DFT results

## spinel Cr2S4Zn
r²SCAN, with HSE06's ε∞ results
highest zone-centre mode frequency (LO/TO splitting included): 395 cm⁻¹

## HLi in Fm-3m
r²SCAN+D3 results
highest zone-centre mode frequency (LO/TO splitting included): 1156 cm⁻¹
LO phonon frequency at Γ: 1156 cm⁻¹
experiment: zone-centre LO phonon 1120 cm⁻¹ (NaCl type, infrared reflectivity oscillator fit)

## Ba2YCu3O7 in Pmmm
DFT (r2SCAN) results
remark: the same as without the splitting, since it is a metal in r²SCAN
highest zone-centre mode frequency (LO/TO splitting included): 576 cm⁻¹